{"formula": "InGaPSb", "sg": "P3m1, #156", "xc": "GGA-PBEsol", "unit cell volume [Å³]": 107.9, "number of formula units Z": 1, "volume per atom [Å³]": 26.98}
{"formula": "Mg3Sb2", "sg": "P-3m1", "xc": "r2SCAN+rVV10", "unit cell volume (Z = 1) [Å³]": 129.6}